Calculated properties

| crystal | space group | case | functional | result |
|---|---|---|---|---|
| Ga1 Nb1 O4 | C2/m | Mg-on-Ga substitution (Mg_Ga), Δμ at the growth limit of lowest defect ΔH_f | r2SCAN with HSE06 band edges | defect formation energy E^f for a mid-gap Fermi level 0.73 eV |
| MgSnF6 | Fm-3m | at 4 GPa | GGA-PBEsol | lowest Γ-point phonon frequency excluding acoustic modes (imaginary reported as negative) -84.42 1/cm; average ε_∞ 1.977; n_avg (long-wavelength limit, mean over directions) 1.406; Δn (n_e − n_o) 0.000 |